First-principles data

MgCr5S8 (I-4m2), at 600 K | DFT (r2SCAN) | lattice thermal conductivity along the a axis 6.0 W/m·K | phonon thermal conductivity along b 6.0 W/m·K | lattice thermal conductivity κl in the c direction 4.8 W/m·K
Al2 F9 In1 (No. 150), at 300 K | DFT (r2SCAN) | lattice thermal conductivity κL 3.9 W/m·K | lattice thermal conductivity κl in the absence of isotopic disorder 3.9 W/m·K | κph with boundary scattering for 100 nm grains 3.0 W/m·K | phonon thermal diffusivity Dph 1.5 mm²/s | CV per unit volume 2.64 MJ/(m³ K) | heat-capacity-weighted anharmonic phonon linewidth as a percentage of frequency 2.5